First-principles data

## KMgUBr6 [P-31c]
r2SCAN+U results
potassium electric field gradient (Vzz): -0.28 ×10²¹ V/m²
quadrupole asymmetry parameter for potassium: 0.00
K quadrupolar coupling constant CQ (absolute value): 0.410 MHz
maximum potassium nuclear quadrupole resonance (NQR) frequency: 0.205 MHz
magnesium electric field gradient (Vzz): -0.123 ×10²¹ V/m²
quadrupole asymmetry parameter for magnesium: 0.00

## Y4NS3 [I4/mmm, tetragonal]
r2SCAN meta-GGA results
nitrogen electric field gradient (Vzz): -3.56 ×10²¹ V/m²
quadrupole asymmetry parameter for nitrogen: 0.00
N quadrupolar coupling constant CQ (absolute value): 1.76 MHz
maximum nitrogen nuclear quadrupole resonance (NQR) frequency: 1.32 MHz

## FeNiRh4In2 [P4/mmm, tetragonal]
r2SCAN meta-GGA results
rhodium electric field gradient (Vzz): -1.18 ×10²¹ V/m²
quadrupole asymmetry parameter for rhodium: 0.07

## LuBr3 [C2/m, monoclinic]
r2SCAN+rVV10 results
lutetium electric field gradient (Vzz): 0.66 ×10²¹ V/m²
quadrupole asymmetry parameter for lutetium: 0.32
Lu quadrupolar coupling constant CQ (absolute value): 55.4 MHz
maximum lutetium nuclear quadrupole resonance (NQR) frequency: 11.7 MHz

## PtI2Cl2 [Cmmm, orthorhombic]
r2SCAN+rVV10 results
iodine electric field gradient (Vzz): -100 ×10²¹ V/m²
quadrupole asymmetry parameter for iodine: 0.13
I quadrupolar coupling constant CQ (absolute value): 1667 MHz
maximum iodine nuclear quadrupole resonance (NQR) frequency: 498 MHz
chlorine electric field gradient (Vzz): 28.2 ×10²¹ V/m²
quadrupole asymmetry parameter for chlorine: 0.09

## Rb2U3ZrO12 [R-3m, rhombohedral]
r2SCAN meta-GGA results
rubidium electric field gradient (Vzz): 0.143 ×10²¹ V/m²
quadrupole asymmetry parameter for rubidium: 0.00
Rb quadrupolar coupling constant CQ (absolute value): 0.463 MHz
maximum rubidium nuclear quadrupole resonance (NQR) frequency: 0.231 MHz
uranium electric field gradient (Vzz): 14.1 ×10²¹ V/m²
quadrupole asymmetry parameter for uranium: 0.74

## Cr3GaN [P-4m2, tetragonal]
r2SCAN meta-GGA results
gallium electric field gradient (Vzz): 0.70 ×10²¹ V/m²
quadrupole asymmetry parameter for gallium: 0.00
Ga quadrupolar coupling constant CQ (absolute value): 2.90 MHz
maximum gallium nuclear quadrupole resonance (NQR) frequency: 1.45 MHz
nitrogen electric field gradient (Vzz): -0.61 ×10²¹ V/m²
quadrupole asymmetry parameter for nitrogen: 0.00

## Hf3CrAl3Ge2 [P-62m, hexagonal]
r2SCAN meta-GGA results
germanium electric field gradient (Vzz): -4.25 ×10²¹ V/m²
quadrupole asymmetry parameter for germanium: 0.00
Ge quadrupolar coupling constant CQ (absolute value): 20.1 MHz
maximum germanium nuclear quadrupole resonance (NQR) frequency: 3.36 MHz

## Cs2TlNpCl6 [Pmmn, orthorhombic]
r2SCAN+U results
cesium electric field gradient (Vzz): -2.87 ×10²¹ V/m²
quadrupole asymmetry parameter for cesium: 0.74
Cs quadrupolar coupling constant CQ (absolute value): 0.238 MHz
maximum cesium nuclear quadrupole resonance (NQR) frequency: 0.048 MHz
thallium electric field gradient (Vzz): 4.98 ×10²¹ V/m²
quadrupole asymmetry parameter for thallium: 0.66

## Fr2CuCl5 [I4mm, tetragonal]
r2SCAN+rVV10 results
francium electric field gradient (Vzz): 20.7 ×10²¹ V/m²
quadrupole asymmetry parameter for francium: 0.28
copper electric field gradient (Vzz): -17.6 ×10²¹ V/m²
quadrupole asymmetry parameter for copper: 0.00
Cu quadrupolar coupling constant CQ (absolute value): 93.7 MHz
maximum copper nuclear quadrupole resonance (NQR) frequency: 46.9 MHz

## Ta3CSe3 [R-3, rhombohedral]
r2SCAN+rVV10 results
tantalum electric field gradient (Vzz): 20.7 ×10²¹ V/m²
quadrupole asymmetry parameter for tantalum: 0.72
Ta quadrupolar coupling constant CQ (absolute value): 1590 MHz
maximum tantalum nuclear quadrupole resonance (NQR) frequency: 322 MHz
carbon electric field gradient (Vzz): -0.24 ×10²¹ V/m²
quadrupole asymmetry parameter for carbon: 0.00

## Mn3RhP2 [Pmc2_1, orthorhombic]
r2SCAN meta-GGA results
rhodium electric field gradient (Vzz): 1.85 ×10²¹ V/m²
quadrupole asymmetry parameter for rhodium: 0.73

## Pb2CdPtO6 [Cmmm, orthorhombic]
r2SCAN meta-GGA results
lead electric field gradient (Vzz): 19.4 ×10²¹ V/m²
quadrupole asymmetry parameter for lead: 0.12
cadmium electric field gradient (Vzz): 11.8 ×10²¹ V/m²
quadrupole asymmetry parameter for cadmium: 0.04

## C14H16B2FeO4 [C2/m, monoclinic]
r2SCAN+rVV10 results
oxygen electric field gradient (Vzz): 14.7 ×10²¹ V/m²
quadrupole asymmetry parameter for oxygen: 0.21
O quadrupolar coupling constant CQ (absolute value): 9.07 MHz
maximum oxygen nuclear quadrupole resonance (NQR) frequency: 2.70 MHz

## FrLiSO4 [Pnma]
r2SCAN meta-GGA results
sulfur electric field gradient (Vzz): 0.145 ×10²¹ V/m²
quadrupole asymmetry parameter for sulfur: 0.86
S quadrupolar coupling constant CQ (absolute value): 0.244 MHz
maximum sulfur nuclear quadrupole resonance (NQR) frequency: 0.136 MHz

## Hf3Zr2NbN6 [C2/m, monoclinic]
r2SCAN meta-GGA results
zirconium electric field gradient (Vzz): -1.41 ×10²¹ V/m²
quadrupole asymmetry parameter for zirconium: 0.09
Zr quadrupolar coupling constant CQ (absolute value): 5.98 MHz
maximum zirconium nuclear quadrupole resonance (NQR) frequency: 1.79 MHz
niobium electric field gradient (Vzz): -0.51 ×10²¹ V/m²
quadrupole asymmetry parameter for niobium: 0.24